AgCdInS$_3$ in Cm, #8 by strained cells' stresses (r²SCAN+rVV10) → longitudinal modulus, as AMSET was given it 80 GPa
GaLiSTe in Pna2$_1$, #33, temperature: 600, bands: hse06, carriers: electrons, doping: 19 by strained cells' stresses (r²SCAN) → longitudinal modulus, as AMSET was given it 59 GPa